Cl6 Pt1 Rb2 (Fm$\bar{3}$m), Ni$_{\mathrm{Pt}}$ center
functional: r²SCAN+rVV10 with HSE06 band edges
remark: further charges may be stable
emission linewidth at 300 K for hole capture by the -1 charge state: 0.45 eV

Hf1 O2 (Pca2$_{1}$), Li$_{\mathrm{i}}$ center
functional: r²SCAN with HSE06 band edges
remark: further charges may be stable
emission linewidth at 300 K for hole capture by the 0 charge state: 0.67 eV